First-principles data

We ran DFT (r2SCAN) on Al7TiLi8Si8 (F-43m) and found that its largest local moment is 0.71 μB, its magnetization is 0.03 T, its magnitude of the spin polarization at the Fermi level is 100 % and its lowest energy among non-FM spin configurations, referenced to FM is 29 meV per magnetic atom.
We ran r2SCAN, for the best-conducting or the mean polarisation on TcSc (Pmma) (remark: above a zero of ε1 at 2.11 eV that is too damped to count) and found that its lowest plasmon resonance energy (max-conductivity or avg. polarization) is 10.80 eV.
When BiSBr (P21/m) is calculated with rVV10, the lowest ω_opt(Γ) (< 0 if imaginary) is 38.32 cm^-1.
We ran DFT (LDA) on Zr4CuSnC2 (P-6m2) (remark: doubtful: it includes the strain energy of another functional's geometry) and found that its E_form is -0.65 eV atom⁻¹.
We ran r2SCAN+D3(BJ) on In3B3N4P2 (Amm2) (with the lattice vectors of In3B3N4As2) and found that its mean distance to the closest neighbouring atom is 1.723 Å and its average distance from the P site to its first coordination shell is 2.506 Å.
When Sn2Ge3SiN8 (R3m) (-1.5% uniaxial strain along [0001]) is calculated with DFT-PBEsol (remark: without LO-TO splitting), the highest-frequency Γ mode without LO–TO splitting is 888 cm^-1.
When ZnPtNi14 (Amm2) is calculated with DFT (r2SCAN), the atomic volume is 11.1 Å^3/atom.
We ran DFT (r2SCAN) on the (110) surface of Li5ReO5 (C2/m) and found that its specific surface energy is 0.91 J/m².
We ran r2SCAN+U on V4MnK2O12 (P2_1/c) and found that its conduction-band effective mass is 4.90 m_0.
We ran PET-MAD-S 1.6+D3(BJ) (machine-learned potential) on 1T-HfSe2 (P-3m1) (uniaxial strain ∥ [1-100]: -1.6%) and found that its lowest ω_opt(Γ) (< 0 if imaginary) is 111.0 cm^-1.
We ran r2SCAN+U on NiCdGe2O6 (C2/c) and found that its germanium 4p occupation number per atom is 1.0, its normalized first moment of the occupied Ge 4p projected density of states about the VBM is -4.68 eV, its oxygen 2p occupation number per atom is 5.1 and its normalized first moment of the occupied O 2p projected density of states about the VBM is -3.00 eV.
When AlCu2Y2 (Immm) is calculated with DFT (r2SCAN), the unscreened Drude plasma frequency ħω_p is 4.22 eV, the minimum unscreened plasma energy over polarizations is 3.47 eV, the lowest plasmon energy is 13.35 eV, the −ε1/ε2 at 633 nm is 0.88, the solar absorptivity of the opaque material is 35 % and the fraction of daylight transmitted by a 10-nm-thick film is 38 %.
We ran r2SCAN shifted to the HSE06 gap on TaYbF7 (P2_1/m) and found that its long-wavelength limit of the optical refractive index n∞ is 2.23, its ε_inf is 4.95, its index of refraction at 589 nm is 0.00, its long-wavelength birefringence is 0.149, its birefringence at 589 nm is 0.000 and its direct absorption edge (α = 1 μm⁻¹) is 1.55 eV.
We ran DFT (r2SCAN) on BeSO4 (I-4) (at 600 K) and found that its median free path of the heat carriers is 7.2 nm, its median heat-carrier speed is 4.0 km s⁻¹ and its τ_median of heat-conducting phonons is 1.7 ps.
We ran r2SCAN+rVV10 on an isolated S solute atom in graphite (C) (P6_3/mmc) (remark: it replaces C) and found that its ΔH_sol (elemental solute reference) is 4.19 eV, its dissolution enthalpy under solute-saturated conditions is 4.19 eV, its change in volume on solute incorporation is 6.1 Å³ per solute atom and its binding energy Eb of the most strongly bound adjacent solute–vacancy pair is 4.55 eV.
When EuB2O4 (Pbcn) is calculated with hybrid DFT (HSE06), the computed direct band gap is 2.47 eV.
When Rh9MnTi2 (P4/mmm) is calculated with DFT (r2SCAN), the incompressibility is 240 GPa.
We ran r2SCAN+U on Li2CrP2O7 (P21) and found that its energy above the ground-state hull is 45 meV/atom and its crystallographic density Dx is 2.70 g/cm3.
We ran DFT (r2SCAN) on Fe2ErB2 (I4/mmm) and found that its crystallographic density Dx is 8.80 g/cm3, its formation energy with respect to competing phases is 46 meV/atom and its DOS at the Fermi level is 0.29 per eV per atom.
We ran r2SCAN+U on Mn2Fe3VP6O24 (R3) and found that its modulus of rigidity is 57.2 GPa, its Young's modulus is 150 GPa, its Poisson ratio (ν) is 0.32, its crystallographic density Dx is 3.38 g/cm3, its K is 135 GPa and its universal anisotropy index A^U is 0.13.
We ran DFT (r2SCAN) on Y6P5S (C2/m) and found that its maximum ρλ over the transport axes is 34.8 ×10⁻¹⁶ Ω m².
When W2SrBa2O9 (R-3m) is calculated with DFT-PBEsol (remark: without LO-TO splitting), the highest-frequency Γ mode without LO–TO splitting is 871 cm^-1.
We ran DFT (r2SCAN) on the (010) surface plane of Zr5ScN6 (C2/m) (4.8 Å thin film) and found that its WF is 2.92 eV.
We ran r2SCAN+rVV10 on Tl3Ce2VSe6 (C2/m) and found that its shortest V–Se bond length is 2.67 Å, its shortest Ce–Se bond length is 2.92 Å and its shortest Tl–Se bond length is 3.23 Å.
When LaAgMgSe3 (Pmmn) is calculated with r2SCAN+rVV10, the E_form is -1.44 eV atom⁻¹.
When Tl2Pb3HgCl8 (R3m) is calculated with r2SCAN+rVV10, the thallium 6s occupation number per atom is 2.0, the normalized first moment of the occupied Tl 6s projected density of states about the VBM is -4.18 eV, the thallium 6p occupation number per atom is 0.6, the lead 6s occupation number per atom is 2.0, the normalized first moment of the occupied Pb 6s projected density of states about the VBM is -6.88 eV and the lead 6p occupation number per atom is 1.2.
When Ca3Se2Te (P-3m1) (at 2 GPa) is calculated with PET-OMAD-S (machine-learned potential), the lowest ω_opt(Γ) (< 0 if imaginary) is 89.37 cm^-1, the average lattice thermal conductivity at 300 K is 7.948 W/m·K, the phonon thermal conductivity perpendicular to the c-axis at 300 K is 7.975 W/m·K, the lattice contribution to the c-axis thermal conductivity at 300 K is 7.892 W/m·K and the orientation-averaged phonon thermal conductivity at 300 K for isotopically pure material is 8.317 W/m·K.
We ran r2SCAN with the coupling to phonons on V2TiC3 (P-3m1) (spin-orbit: if heavy) and found that its γ (r2SCAN, with SOC correction if any) is 11.02 mJ/(mol K²).
When NaZn13 (Fm-3c) is calculated with DFT (r2SCAN), the volume-specific absorption cross-section σ_abs/V of a small sphere in H₂O (400–700 nm) is 7.5 μm²/μm³ and the volume-specific absorption cross-section σ_abs/V of a small sphere in H₂O (700–1350 nm) is 2.0 μm²/μm³.
We ran PBEsol+U+D4 on ZnInNO (Pmc21) and found that its lowest ω_opt(Γ) (< 0 if imaginary) is 75.65 cm^-1.
When Lu5NiPb3 (P63/mcm) is calculated with DFT (r2SCAN), the unscreened Drude plasma frequency ħω_p is 2.62 eV, the minimum unscreened plasma energy over polarizations is 2.12 eV, the lowest plasmon energy is 13.49 eV, the solar absorptivity of the opaque material is 46 %, the fraction of daylight transmitted by a 10-nm-thick film is 26 % and the hyperbolic spectral bandwidth Δ(ħω) is 0.00 eV.
We ran r2SCAN+SOC on free holes in ScSbSe3 (P2_1/m) (remark: The undoped crystal's own electrons and holes change the coefficient by 10 μV/K or more up to 10¹⁸ per cm³ at 900 K, and the second set's often at heavier doping and lower temperature too. Those values hang on the gap, and on giving electrons and holes the same relaxation time. r2SCAN usually makes a gap too narrow. HSE06 gives these bands a gap of 1.08 eV) and found that its maximum PF/τ at 300 K is 3.5 ×10¹⁰ W/(m K² s), its maximum PF/τ at 600 K is 8.7 ×10¹⁰ W/(m K² s) and its maximum PF/τ at 900 K is 14 ×10¹⁰ W/(m K² s).